We ran r2SCAN+rVV10 on Au2SiTe3 in Cc and found that its Bader volume averaged over Au sites is 25.4 Å³, its Bader volume averaged over Si sites is 16.4 Å³ and its Bader volume averaged over Te sites is 33.3 Å³.
When CdSb-type ZnAs (at 300 K) is calculated with r2SCAN, the frequency at which the normalised accumulated lattice thermal conductivity for 100 nm crystallites reaches 50% is 46 cm-1 and the frequency at which the normalised accumulated lattice thermal conductivity for 100 nm crystallites reaches 90% is 123 cm-1.
When Sc7Pt2Se2 in Imm2 is calculated with r2SCAN, the ρ × λ (worst axis) is 143 ×10⁻¹⁶ Ω m² and the charge-current spin polarization Pj is 17 %.
When the (100) facet of Y4SiGeS2 in I-4m2 (11.3 Å film) is calculated with MACE-MPA-0 (machine-learned potential), the γ_surf is 0.79 J m-2.